Simulation summary

Calculations on a disordered solid solution of BaSi0.25Ge0.75O3 [P212121, no. 19] with r2SCAN yield a formation energy of -2.67 eV per atom.
Calculations on P41212 TeO2(110) on I41/a CaZnF4(112) with r²SCAN+rVV10 with HSE06 band edges yield a VBM of the film relative to the substrate of 3.14 eV and a CBM of the film relative to the substrate of -0.56 eV.